Computed values

Task: estimate the r²SCAN result for Ca₂Ag₆In (P3̄m1).
Answer: formation energy from the elements -0.23 eV per atom

Q: What does HSE06+SOC give for an InAsSb (Sb content 12.5%)/GaSb heterostructure grown on GaSb(001)?
A: The conduction band offset (second layer relative to the first layer) is 0.869 eV, the valence band offset (first layer relative to the second layer) is -0.415 eV, the computed Eg(first layer) is 0.135 eV and the computed Eg(second layer) is 0.589 eV.

Task: estimate the r²SCAN result for ScTiP (P4/nmm).
Answer: elongation of the Wulff shape 1, flatness of the Wulff polyhedron 1.19, relative area of the most exposed facet family in the Wulff construction 43 %, average surface energy γ_avg of the Wulff particle 1.58 J m-2, formation energy at a particle size of 5 nm -1.031 eV per atom and Wulff shape sphericity Ψ 0.92

Q: What does r²SCAN give for ScPdCuGe₂ (I4̄m2) ((001)-plane biaxial strain: -3.6%, cell clamped out of plane)?
A: The lowest zone-center optical phonon frequency (negative if imaginary) is 112.9 1/cm.

Task: estimate the PET-OMAD-S (machine-learned potential) result for Pb₄ZnSe₄Te (P3m1).
Answer: volume per atom 28.9 A^3/atom

Q: What does r²SCAN+U give for CoPO₄·H₂O (C2/c)?
A: The energy offset ΔE to the next same-spin valence band is 0.01 eV.

Task: estimate the r²SCAN+rVV10 with HSE06 band edges result for a Nb-site vacancy in GeNb₂Te₄ (P2₁/c) (Wyckoff site 4e at 0.14, 0.71, 0.75, growth conditions giving the lowest defect formation energy) (remark: further charges may be stable).
Answer: formation energy ΔEf with the Fermi level at the center of the bandgap 1.06 eV

Task: estimate the r²SCAN result for V3AlB4 (Pmmm).
Answer: resistivity × MFP, worst axis 26.2 ×10⁻¹⁶ Ω m² and current spin polarisation P -26 %

Task: estimate the r²SCAN result for Y11In6Si4 (I4/mmm).
Answer: yttrium 4d occupation number per atom 2.0, Y 4d-band center vs. EF (occupied states) -1.73 eV, indium 5s occupation number per atom 1.1, In 5s-band center vs. EF (occupied states) -5.50 eV, indium 5p occupation number per atom 2.4 and In 5p-band center vs. EF (occupied states) -1.89 eV

Task: estimate the r²SCAN result for SrRuSi (P4/nmm).
Answer: Ru NQCC (absolute value) 109 MHz, max. NQR freq. (Ru) 32.8 MHz, Vzz at the Si nucleus 2.84 ×10²¹ V/m² and Si quadrupolar asymmetry parameter ηQ 0.00

Task: estimate the r²SCAN result for huntite-type NdGa₃(BO₃)₄ (remark: signs depend on the cell's orientation).
Answer: piezoelectric matrix element e11 (stress-charge form) 0.99 C/m² and piezoelectric matrix element e14 (stress-charge form) -0.34 C/m²

Task: estimate the r²SCAN result for ilmenite-type KSbO₃.
Answer: rms atomic displacement of potassium per Cartesian direction at 0 K 0.057 Å, rms atomic displacement of antimony per Cartesian direction at 0 K 0.031 Å and rms atomic displacement of oxygen per Cartesian direction at 0 K 0.057 Å

Task: estimate the HSE06+SOC result for defect chalcopyrite CdGa₂Te₄.
Answer: intrinsic S at T = 900 K (DOS scattering model) -113 uV/K

Q: What does HSE give for Ag₆Br₅Cl (P3m1)?
A: The computed band-gap energy is 2.39 eV.

Task: estimate the r²SCAN result for monoclinic RbTaO3 (C2/m).
Answer: highest infrared-active longitudinal optical mode frequency 881 1/cm

Task: estimate the r²SCAN+rVV10 result for C₁₆H₁₀Cu₃N₇S₃ (P1).
Answer: electron band mass 14.00 m_0